First-principles data

Within DFT-r2SCAN, SrSmIr (Pnma, #62) is found to have a calculated density of 8.58 g/cm³, an energy above the lowest-energy combination of other phases of 32 meV per atom and a N(EF) of 0.32 per eV per atom.
HfWB4 (Immm, #71) was studied in DFT-r2SCAN, where its calculated density equals 12.17 g/cm³, its cohesive energy equals 7.10 eV per atom and its N(EF) equals 0.25 per eV per atom.